Computed values

Crystal  Space group  observed  Method  Remark  ΔHf [eV per atom]
ZnCo2MnO4  Pm  -  r2SCAN+U  -  -1.53
BaAg₂SnTe₄  I222  -  OFR2  -  -0.58
RbAgNbBr6  P-31c  -  r2SCAN+rVV10  -  -1.08
Ca2Rh3Cu2B4  Fmmm  -  SevenNet-0 (machine-learned potential)  -  -0.37
rubidium disilicate (Rb₂Si₂O₅)  P-43m  Rb2Si2O5 (phase not stated): formation enthalpy -587.5 kcal/mol (298 K)  DFT-r2SCAN  -  -2.66
Ca₂Au₂AsSb  P3m1  -  DFT-PBEsol  -  -0.84
AlCr₂Te₄  Fd-3m  -  r2SCAN+rVV10  -  -0.45
Ca₂Au₆Ge₃  P-62m  -  DFT-r2SCAN  -  -0.45
Na₂Hf₃O₆(O₂)  P2₁/m  -  r2SCAN0  -  -2.97
beta-gallium monosulfide  -  formation enthalpy -46.4 kcal/mol, or -1.01 eV/atom (298 K, combustion calorimetry)  rVV10  -  -0.67
CuPdF₄  P2₁/c  -  r2SCAN+U  -  -1.58
RbKZnTe  F-43m  -  DFT-HSE06  -  -0.59
MgIn2S2Te2  C2  -  mBEEF  doubtful: it includes the strain energy of another functional's geometry  -0.75
RbCuAl(PO₄)₂  P2₁/c  -  r2SCAN+U  -  -2.51
Sc₂HfRh₉  P4/mmm  -  DFT-r2SCAN  -  -0.69
Hf₃Zn₁₁  Cmmm  -  DFT-r2SCAN  -  -0.19
Pt₃PdIn₂  P4/mmm  -  DFT-PBEsol  -  -0.28
Cs2AgBiCl6 double perovskite  Fm-3m  -  HSE06+D3  -  -1.56
C₁₀H₁₆ClN₂S₄Sb  P-1  -  r2SCAN+rVV10  -  -0.15
lithium tetrahydridoberyllate (Li₂BeH₄)  I-42m  -  DFT-r2SCAN  -  -0.35
CuAg3  Pm-3m  -  DFT-PBEsol  -  0.07
PbZrO₄  P2/c  -  r2SCANh  -  -2.32
Na2MnUN4  P2/m  -  DFT-r2SCAN  -  -0.82
MnCoNi₂Al₄  P4/mmm  -  DFT-HSE06  doubtful: it includes the strain energy of another functional's geometry  -0.33